compound	space group	case	functional	remark	result
NaNiO2	P21/c	+1.5% shear strain between [100] and [010]	r2SCAN+rVV10	-	magnetic moment per atom 0.25 μB per atom
Al0.74Y0.15Ti0.11O1.555 glass	-	-	r2SCAN+rVV10	a learned potential made the glass; this method failed its lab check; its conductivities tend to be low	vibrational thermal conductivity at 100 K in the Allen–Feldman model 0.507 W/(m·K); vibrational thermal conductivity at 150 K in the Allen–Feldman model 0.786 W/(m·K); vibrational thermal conductivity at 200 K in the Allen–Feldman model 1.00 W/(m·K); vibrational thermal conductivity at 250 K in the Allen–Feldman model 1.16 W/(m·K); vibrational thermal conductivity at 400 K in the Allen–Feldman model 1.43 W/(m·K); vibrational thermal conductivity at 500 K in the Allen–Feldman model 1.51 W/(m·K)
Hf6CN	#163	neutral native carbon interstitial, 32-atom cell, chemical potentials of the pure elements	r2SCAN meta-GGA	-	E_form -1.76 eV
Ga4AlAs3N2	#5	at 4 GPa	r2SCAN meta-GGA	-	V/N 16.6 A^3/atom
ordered InAs0.25P0.75	#215	indium vacancy defect	r2SCAN+rVV10 with HSE06 band edges	-	300 K emission peak width (FWHM) for capture of a CBM electron by the +3 charge state 0.30 eV
Hf2Mn3Al	#194	-	r2SCAN meta-GGA	-	density of states at the Fermi energy including spin-orbit interaction 0.65 per eV per atom; cohesive energy with SOC 4.51 eV per atom
SrVO2(PO4)	#14	-	r2SCAN meta-GGA	-	compression modulus 84 GPa
Pd2InF7	#20	-	r2SCAN meta-GGA	-	E_form -1.94 eV per atom
CaCu2Sn2	#12	-	PET-MAD-S 1.6 (machine-learned potential)	-	min. optical phonon freq. at Γ (imag. as negative) 88.60 cm-1
Sc2GeMoO8	I-4	-	mBJ	-	theoretical lowest direct band-gap energy E_dir 3.223 eV
SrLa2In6	P6/mmm	-	r2SCAN meta-GGA	-	bare intraband plasma frequency ħω_p 4.00 eV; lowest principal unscreened plasma frequency 3.66 eV; lowest volume plasmon energy E_p 11.90 eV; Q_LSP (−ε′/ε″) at 633 nm 0.32; solar absorptance of an opaque sample 41 %; visible light transmission (VLT) through a 10 nm film 28 %
(111) Heusler Ru2CrGe surface	-	terminated by half a plane of Ge over Ru	r2SCAN meta-GGA	-	surface energy 2.93 J/m²